* orthorhombic FeAlSi (Cmce, No. 64): r²SCAN largest atomic moment 1.66 μB, magnetisation 0.00 T, size of the spin polarisation at Fermi level 0.00 %, lead of parallel spins over the best other order -50 meV per magnetic atom
* tetragonal AcHO (P4/nmm, No. 129): HSE06 calculated band gap 3.96 eV
* trigonal NbMoCdC (P-3m1, No. 164): PET-OMAD-S (machine-learned potential) (remark: without LO-TO splitting) highest zone-center phonon frequency 701 cm⁻¹
* orthorhombic CuZnPdO4 (Imma, No. 74): r²SCAN shifted to the HSE06 gap calculated onset above band gap 0.61 eV, onset of direct absorption at 10 per μm 3.04 eV, direct absorption at 589 nm 0.00 per μm, efficiency of an ideal solar cell 0.5 μm thick by direct absorption 10.6 %
* orthorhombic LiAg3O2 (Ibam, No. 72): r²SCAN elastic constant (C11) 106 GPa, elastic constant (C12) 68.4 GPa, elastic constant (C13) 48.3 GPa, elastic constant (C22) 104 GPa, elastic constant (C23) 60.9 GPa, elastic constant (C33) 158 GPa
* monoclinic Y2ScIn3Se6 (C2/m, No. 12): r²SCAN+rVV10 vibrational free energy (50 K) 20 meV/atom, vibrational free energy (100 K) 12 meV/atom, vibrational free energy (200 K) -16 meV/atom, vibrational free energy (298 K) -56 meV/atom, vibrational free energy (600 K) -223 meV/atom, vibrational free energy (1000 K) -505 meV/atom
* tetragonal Zr6TiNb (I4/mmm, No. 139): r²SCAN states at the Fermi level per eV per atom of its element (Zr 4d) 1.22, states at the Fermi level per eV per atom of its element (Ti 3d) 1.04, states at the Fermi level per eV per atom of its element (Nb 4d) 1.15
* GaN (000-1) with a BeAu overlayer: r²SCAN interface energy 0.31 J/m²
* tetragonal RuPtGa2 (P4/mmm, No. 123): r²SCAN mean Bader charge (Ru) -0.46 e, mean Bader charge (Pt) -0.99 e, mean Bader charge (Ga) 0.73 e
* orthorhombic Pa3SiN6 (Cmc2_1, No. 36): HSE06 calculated least direct gap 0.76 eV
* trigonal TlAsTeO6 (P312, No. 149): r²SCAN distance to the next valence band 1.13 eV
* monoclinic AlVO4 (C2/m, No. 12): r²SCAN shifted to the HSE06 gap refractive index at long wavelengths 2.17, electronic permittivity 4.73, refractive index at 589 nm 2.27, birefringence at long wavelengths 0.144, birefringence at 589 nm 0.167, Abbe number 17
* a-Ge25Si32Se43 (at.%): r²SCAN+rVV10 (remark: a learned potential made the glass; its conductivities tend to be high) Cahill-Pohl minimum thermal conductivity at 300 K 0.46 W/(m K), Cahill-Pohl minimum thermal conductivity at high temperature 0.48 W/(m K), longitudinal speed of sound 3.51 km/s, transverse speed of sound 2.01 km/s
* tetragonal FeNi6Sb (P4/mmm, No. 123): r²SCAN states at Fermi level with spin-orbit coupling 0.75 per eV per atom
* orthorhombic BaTiMnAs2O (Pmmm, No. 47): r²SCAN lowest optical phonon at the zone centre (negative if imaginary) 70.33 cm⁻¹
* C3BiH9 (P-1): r²SCAN+rVV10 vibrational free energy (50 K) 224 meV/atom, vibrational free energy (100 K) 222 meV/atom, vibrational free energy (200 K) 212 meV/atom, vibrational free energy (298 K) 199 meV/atom, vibrational free energy (600 K) 136 meV/atom, vibrational free energy (1000 K) 17 meV/atom
* cubic Au4InBi (F-43m, No. 216): r²SCAN states at Fermi level with spin-orbit coupling 0.29 per eV per atom
* NbCoRhPt (Pmmm): r²SCAN quadrupole coupling size (Co) 9.94 MHz, highest NQR line (Co) 2.08 MHz, field gradient Vzz (Rh) 2.40 ×10²¹ V/m², field gradient's asymmetry (Rh) 0.84
* a-Ge18Sb12Se70 (at.%): r²SCAN+D3 (remark: a learned potential made the glass) formation energy -0.154 eV/atom
* cubic ZrCoAs (F-43m, No. 216), (001) biaxial strain, ε = -1.2%: SCAN0 calculated smallest direct gap 3.787 eV, energy relative to the unstrained cell 5.685 meV/atom, mean in-plane stress, positive in tension -4.553 GPa
* Nb12GaSn3 (Pmmm): r²SCAN mean Bader charge (Nb) 0.32 e, mean Bader charge (Ga) -0.81 e, mean Bader charge (Sn) -1.00 e
* NbNi2Te3 (P21/m): r²SCAN+rVV10 (remark: metallic, and in good metals electrons carry most of the heat) bulk over shear modulus 1.91, longitudinal sound speed 2.99 km/s, transverse sound speed 1.66 km/s, mean sound speed 1.85 km/s, Debye temperature 194 K, minimum lattice thermal conductivity 0.44 W/(m K)
* Zr2TiO (C2/c): SevenNet-l3i5 (machine-learned potential) bulk modulus 158 GPa
* YScPt2 (P4/mmm): PET-OMAD-S (machine-learned potential) (remark: without LO-TO splitting) highest zone-center phonon frequency 254 cm⁻¹
* diamond cubic Si, aluminum–silicon defect pair (Al_Si–Si_i): HSE06 (remark: Al_Si–Si_i(+2) has rearranged away from the named sites) net spin moment (charge +2) 1 μB
* GeTe3 (P-3m1), (11-21) surface: r²SCAN+rVV10 surface energy 0.31 J/m²
* tetragonal Cd4SSe2Te (P-4m2, No. 115), pressure: 2 GPa: Stillinger-Weber (force field) lowest optical phonon at the zone centre (negative if imaginary) 62.55 cm⁻¹
* Rb2Ce2TiS6 (C2/m): r²SCAN+rVV10 net magnetic moment 0.18 μB per atom
* orthorhombic BaTm2ZnO5 (Pnma, No. 62): PBE formation energy -2.90 eV per atom
* ZrSnO4 (Cmmm): HSE06 calculated band gap 3.88 eV
* monoclinic VS2 (C2/m, No. 12): r²SCAN+rVV10 states at the Fermi level 0.15 per eV per atom
* tetragonal MgZrN2 (I4_1/amd, No. 141), T/K = 300: r²SCAN frequency below which heat is carried (50%) 79 cm-1, frequency below which heat is carried (90%) 322 cm-1